First-principles data

At the r2SCAN+rVV10 level, the I4/mmm In(001)/I4/mcm Co₂B(101) interface shows a work of separation of 2.51 J/m², a shortest distance across of 2.41 Å and a contact potential of -0.535 eV.

According to r2SCAN+rVV10, the (01-13) surface of Ge2Sb2Se5 [P-3m1] (ending in GeSbSe2 over Se) has a surface energy of 0.31 J/m2.

According to r²SCAN, Na4Pd3RhO8 [C2/m] has a field gradient Vzz (Rh) of -17.3 ×10²¹ V/m² and a field gradient's asymmetry (Rh) of 0.23.

According to r2SCAN+rVV10, CsCuZrSeS₂ [Cmcm] has an energy above hull of 15 meV/atom, a cohesive energy of 4.74 eV/atom and a density of 4.79 g/cm³.

At the LDA level, B1 CaS shows a static permittivity of 11.4. Experimentally, CaS (Fm-3m) has a static permittivity of 9.3.

At the r2SCAN+rVV10 level, CuIn₂PSe₂ [I4̄m2] (remark: may be too low, without LO-TO splitting) shows a highest phonon frequency of 333 cm-1.

According to PBEsol, φ-AgIn₂ [I4/mcm] (biaxial ε∥ = -3%, (001) plane) has a density of states within about 0.2 eV of the Fermi level of 0.372 states/eV per atom and a mean in-plane stress, positive in tension of -3.631 GPa.

According to r²SCAN, CuAl₂O₄ [I4₁/amd] has a highest phonon frequency of 776 cm-1, a highest longitudinal phonon frequency at gamma of 776 cm-1, a mean phonon frequency of 434 cm-1, a Debye temperature of the mean phonon frequency of 834 K, a widest phonon gap of 0 cm-1 and a zero point energy of 80.8 meV/atom.

According to r²SCAN, Hf2AgCu [P4mm] has a resistivity times mean free path, ρλ (in the basal plane) of 11.78 10⁻¹⁶ Ω m² and a resistivity times mean free path, ρλ (along c) of 17.97 10⁻¹⁶ Ω m².

According to r²SCAN, Y4RuPt [C2/c] has an elastic constant (C11) of 91.0 GPa, an elastic constant (C12) of 45.7 GPa, an elastic constant (C13) of 49.1 GPa, an elastic constant (C22) of 94.2 GPa, an elastic constant (C23) of 41.1 GPa and an elastic constant (C33) of 113 GPa.

According to r²SCAN, RuRh3Ga4 [P4/mmm] has an absorption of a small sphere in water (400 to 700 nm) of 14 μm²/μm³ and an absorption of a small sphere in water (700 to 1350 nm) of 6.9 μm²/μm³.

At the r²SCAN level, amorphous Al54Y46 oxynitride with 12% N (remark: a learned potential made the glass) shows a static dielectric constant of 14.7.